Simulation summary

At the r2SCAN with HSE06 band edges level, a vacant Cd site in ordered Hg0.5Cd0.5O (R-3m, No. 166) (remark: further charges may be stable) shows a (0/2-) CTL above the VBM of 0.79 eV and a (0/2-) CTL below the CBM of 1.12 eV.
According to r2SCAN with HSE06 band edges, a Ge-on-Ga antisite defect in Ga2GeSe (I-42d, No. 122) has a (+/0) CTL above the VBM of 1.14 eV and a (+/0) CTL below the CBM of 0.06 eV.